DFT results

formula & symmetry & system & theory & result \\
\hline
Bi$_3$SbSe$_6$ & P2$_1$/m & Bi monovacancy, 2e (0.42, 0.25, 0.85) & r2SCAN+rVV10 with HSE06 band edges & transition level above valence band (+3/+1) 0.23 eV; transition level below conduction band (+3/+1) 0.92 eV; transition level above valence band (+1/-3) 0.54 eV; transition level below conduction band (+1/-3) 0.62 eV \\
gallium selenide/antimony telluride van der Waals heterostructure & - & - & r2SCAN+rVV10 & binding energy 13.3 meV/Å²; spacing 3.56 Å; interface dipole -0.0362 eV \\
gamma-CuMoO$_4$ & P$\bar{1}$ & - & r²SCAN & isochoric specific heat at 298 K 0.503 J/(g K) \\
YSc5S6 & C2/m & - & r²SCAN & colour CIELAB (L*) 85; colour CIELAB (a*) -5; colour CIELAB (b*) 44; colour CIELAB (C*) 44 \\